First-principles data

Crystal & Space group & Case & Functional & Result \\
\hline
Fe3Pt12W & P4/mmm & - & r2SCAN & energy above hull (E_hull) 17 meV/atom; cohesive energy 5.91 eV/atom; density of states at the Fermi level 0.63 per eV per atom; bare linear specific-heat coefficient γ_b 23.8 mJ/(mol K²); ρ 18.83 g/cc; E_form (SOC) -0.263 eV/atom \\
Fe3Na6O16P4 & I-43d & element: Na & a learned potential, harmonic, on a structure that the potential relaxed and DFT didn't & first phononic band gap edge ratio from a machine-learned interatomic potential (upper/lower, 1 when there is no gap) 1.25; MLIP zero-point energy E_ZPE 79.3 meV/atom; vibrational entropy at 298 K from a machine-learning potential 594 J/(mol K); Na phonon band center (MLIP) 181 cm⁻¹; single-axis rms vibrational amplitude of sodium at 298 K with a machine learning interatomic potential 0.158 Å \\